Computed values

| crystal | space group | case | theory | formation energy per atom [eV per atom] |
|---|---|---|---|---|
| Ge₃NaO₉Ta | P6̄c2 | - | r²SCAN+rVV10 | -2.2 |
| Al₂Ca₅S₈ | P4̄ | - | r²SCAN | -2.0 |
| NaPb₃ | Pm3̄m | - | PBE | -0.1 |
| NaTlS | P4/nmm | - | r²SCAN+rVV10 | -0.8 |
| SrCrRhO4 | P21/m | - | r²SCAN+U | -2.2 |
| AuSb₃ | Im3̄m | - | r²SCAN+rVV10 | 0.1 |
| ordered HfSe₀.₅S₂.₅ | Pm | - | HSE06+D3 | -1.4 |
| HfMoSi₄ | P4/mmm | - | PBEsol | -0.5 |
| K₂P₂S₆ | Immm | - | optB86b-vdW | -0.7 |
| Cs₂IrO₈Re | I4̄2m | without spin polarization | r²SCAN | -1.4 |
| Mo2ZrTiN4 | P4mm | - | SevenNet-l3i5 (machine-learned potential) | -0.9 |
| H₂Pd₅Sc | Cmmm | - | r²SCAN | -0.5 |
| CuLaSe₂ | P3m1 | - | r²SCAN | -1.4 |
| O₁₂Sb₅Y₃ | I4̄3m | - | r²SCAN | -2.4 |
| Al₃N₂P | Cmc2₁ | - | PBEsol | -1.1 |
| WMnB2 | Amm2 | - | r²SCAN | -0.4 |